Task: estimate the r2SCAN+rVV10 result for rock-salt hafnium monocarbide [Fm$\bar{3}$m, no. 225].
Answer: net magnetization 0.0 μB per atom

Q: What does r2SCAN+rVV10 give for BrF$_{2}$HgRb [P2$_{1}$/m, no. 11]?
A: The effective hole mass parallel to a is 4.3 m0, the hole effective mass along the b axis is 5.6 m0 and the effective mass of holes along c* is 35 m0.

Task: estimate the r2SCAN+rVV10 result for the (110) surface plane of lanthanum cobalt palladium phosphide (LaCoPdP$_{2}$) [P4/nmm, no. 129] (4.1 Å film).
Answer: average DOS within approximately ±0.2 eV of the Fermi level 0.466 states/eV per atom

Task: estimate the r²SCAN result for intermetallic Zr$_{2}$WPt [P4/mmm, no. 123].
Answer: EFG V$_{zz}$ (Zr) 2.64 ×10²¹ V/m², η$_{Q}$(Zr) 0.00, Zr quadrupolar coupling constant C$_{Q}$ (absolute value) 11.3 MHz, Zr NQR frequency ν$_{NQR}$ (highest line) 3.38 MHz, EFG V$_{zz}$ (W) 20.4 ×10²¹ V/m² and η$_{Q}$(W) 0.00

Q: What does HSE give for bismuth tantalum sulfide (BiTaS$_{4}$) [C2/m, no. 12]?
A: The computed energy band gap is 0.0 eV.

Q: What does r2SCAN with HSE06 band edges give for a B vacancy defect (VB) in γ-lithium metaborate?
A: The number of unpaired electrons in the +3 charge state is 0.00, the number of unpaired electrons in the +2 charge state is 1, the number of unpaired electrons in the +1 charge state is 0.00, the number of unpaired electrons in the -2 charge state is 1 and the number of unpaired electrons in the -3 charge state is 0.00.

Task: estimate the HSE result for calcium molybdenum oxide (Ca$_{2}$MoO$_{5}$) [C2, no. 5] (at 9 GPa).
Answer: wavenumber of the lowest-lying optical phonon at the Brillouin zone centre (negative if imaginary) 162.9 1/cm

Q: What does r²SCAN give for BaGe (barium monogermanide) [I4$_{1}$/amd, no. 141]?
A: The interband imaginary permittivity ε″ at 3 eV is 13 and the interband imaginary permittivity ε″ at 5 eV is 5.4.

Task: estimate the HSE result for MgCd3Se4 [P-43m].
Answer: electronic part of the relative permittivity (ε$_{el}$) 5.51, RI 2.35, optical birefringence 0.000, normal-incidence reflectivity from ε$_{∞}$ 0.162 and electronic polarizability α$_{e}$ 31.9 Å³ per formula unit

Task: estimate the r2SCAN with HSE06 band edges result for an O interstitial (O$_\text{i}$) in O$_{4}$SeTe [Cc, no. 9] (in the growth that favours it most) (remark: further charges may be stable).
Answer: defect formation energy at mid-gap 0.95 eV

Q: What does SevenNet-l3i5 (machine-learned potential) give for cobalt palladium silicide (CoPdSi) [P6$_{3}$/mmc, no. 194]?
A: The polycrystalline shear modulus in the Voigt-Reuss-Hill approximation is 48.16 GPa, the modulus of elasticity (Hill average) is 134.6 GPa, the single-crystal elastic constant C11 is 301.9 GPa, the single-crystal elastic constant C12 is 228.4 GPa, the single-crystal elastic constant C13 is 157.0 GPa and the single-crystal elastic constant C33 is 291.2 GPa.

Task: estimate the r2SCAN+rVV10 result for RbNa2Sn2Br7 [Imm2].
Answer: E above hull 49 meV/atom, cohesive energy 3.03 eV atom⁻¹, mass density 3.92 g cm⁻³ and ΔE$_{f}$ with SOC -1.318 eV atom⁻¹

Task: estimate the PBE0 result for copper silver cobalt bromide (CuAgCoBr$_{4}$) [I$\bar{4}$, no. 82] (remark: without LO-TO splitting).
Answer: ω$_{max}$(Γ) 233 1/cm

Task: estimate the r2SCAN+rVV10 result for Ga$_{2}$MgS$_{2}$Se$_{2}$ [R$\bar{3}$m, no. 166] (at 600 K).
Answer: third-order anharmonic force in classically sampled thermal configurations as a percent of the harmonic force 25, percentage contribution of four-phonon processes to the scattering of heat-carrying phonons 14 and tunnelling contribution as a percentage of thermal conductivity 3

Task: estimate the r²SCAN result for intermetallic Sr$_{3}$Ag$_{3}$Sn$_{8}$ [C2/m, no. 12].
Answer: Ag 4d PDOS per atom integrated over occupied states 9.8, centroid of the occupied Ag 4d PDOS (E$_{F}$ = 0) -5.19 eV, Sn 5s PDOS per atom integrated over occupied states 1.6, centroid of the occupied Sn 5s PDOS (E$_{F}$ = 0) -7.23 eV, Sn 5p PDOS per atom integrated over occupied states 2.9 and centroid of the occupied Sn 5p PDOS (E$_{F}$ = 0) -2.93 eV

Task: estimate the a dielectric-dependent hybrid + SOC result for Sr$_{0.5}$Pb$_{0.5}$SnO$_{3}$/BaTiO$_{3}$, pseudomorphic on BaTiO$_{3}$(001).
Answer: E$_{v}$(Sr$_{0.5}$Pb$_{0.5}$SnO$_{3}$) - E$_{v}$(BaTiO$_{3}$) 0.283 eV, computed band gap E$_{g}$ of Sr$_{0.5}$Pb$_{0.5}$SnO$_{3}$ 3.368 eV and computed band gap E$_{g}$ of BaTiO$_{3}$ 3.187 eV

Task: estimate the GW (G₀W₀@r2SCAN) result for Ca$_{2}$O$_{10}$Si$_{2}$TiZr [P$\bar{1}$, no. 2].
Answer: computed energy band gap 5.8 eV

Task: estimate the r²SCAN result for a neutral Ba vacancy in Ba3Rh4Ge4 [I-43m] (Ba-rich).
Answer: energy of formation 2.2 eV

Q: What does HSE give for Cs3H2F [I4/mmm]?
A: The energy at which optical absorption first reaches 10 per micrometre is 3.884 eV, the power reflection coefficient at 589 nm is 6.027 %, the real refractive index (589 nm) is 1.651, the Im(ñ) at 589 nm is 0.000, the real refractive index (193 nm) is 1.478 and the Im(ñ) at 193 nm is 0.489.

Q: What does r²SCAN give for a neutral Ti vacancy in Ti3AlN [Pm-3m] (Ti-rich)?
A: The E$_{f}$ (unrelaxed) is 2.00 eV and the ΔM$_{tot}$ is 0.0 Bohr magnetons.

Q: What does r2SCAN with HSE06 band edges give for a N dopant on an O site (NO) in zinc gallium aluminum oxide (ZnGaAlO$_{4}$) [Imma, no. 74] (site 8i at 0.23 0.25 0.02)?
A: The transition level ε(2+/3+) measured down from the CBM is 4.81 eV, the acceptor ionization energy (−/0) is 2.18 eV and the transition level ε(−/0) measured down from the CBM is 2.92 eV.

Task: estimate the r²SCAN result for intermetallic HfZrCu$_{6}$ [R$\bar{3}$, no. 148].
Answer: real permittivity ε′ at 633 nm 3.8 and imaginary dielectric function ε$_{2}$(633 nm) 22

Q: What does r²SCAN give for the (100) surface of BaAu2Al [Pnma] (ending in Al over Ba)?
A: The isotropic surface stress f (tensile positive) is -0.1 N/m.

Task: estimate the r²SCAN result for intermetallic Mn$_{2}$Pd$_{3}$Cu$_{2}$ [C2/m, no. 12] (remark: metallic, and in good metals electrons carry most of the heat).
Answer: Pugh's ductility index (B/G) 2.84, longitudinal acoustic velocity 4.80 km/s, sound velocity v$_{T}$ (shear mode) 2.35 km/s, Debye velocity 2.64 km/s, Debye temperature 327 K and minimal lattice thermal conductivity (k$_{min}$) 0.91 W m-1 K-1

Task: estimate the r²SCAN result for Ge$_{2}$Li$_{2}$NbRu$_{2}$Ta [P$\bar{4}$m2, no. 115].
Answer: computed E$_{g}$ (direct) 1.68 eV and computed band gap including spin-orbit coupling 0.63 eV

Task: estimate the r²SCAN result for potassium sodium thorium sulfide (K$_{2}$Na$_{2}$ThS$_{4}$) [C2/m, no. 12].
Answer: ΔH$_{f}$ -1.7 eV atom⁻¹

Q: What does r²SCAN give for barium strontium iron oxide (Ba$_{2}$SrFeO$_{6}$) [Fm$\bar{3}$m, no. 225]?
A: The net magnetization is 0.4 μB per atom.

Task: estimate the GGA-PBEsol result for intermetallic NbPt [P4/mmm, no. 123].
Answer: incompressibility 256 GPa

Q: What does r2SCAN+U give for lithium cobalt chloride (Li$_{5}$CoCl$_{8}$) [Cmmm, no. 65]?
A: The ΔH$_{f}$ is -1.7 eV atom⁻¹.

Q: What does r²SCAN give for lanthanum palladium phosphide (La$_{3}$Pd$_{7}$P$_{4}$) [C2/m, no. 12]?
A: The volume-specific absorption cross-section σ$_{abs}$/V of a small sphere in H₂O (400–700 nm) is 14 μm²/μm³ and the volume-specific absorption cross-section σ$_{abs}$/V of a small sphere in H₂O (700–1350 nm) is 5.7 μm²/μm³.

Task: estimate the r²SCAN result for indium aluminum oxide (In$_{2}$Al$_{4}$O$_{9}$) [P$\bar{3}$c1, no. 165].
Answer: modulus of rigidity 109 GPa and Young's modulus 282 GPa

Q: What does HSE give for B$_{2}$MoO$_{9}$Pr$_{2}$ [P$\bar{1}$, no. 2] (remark: 4f levels left out)?
A: The computed E$_{g}$ (direct) is 5.03 eV.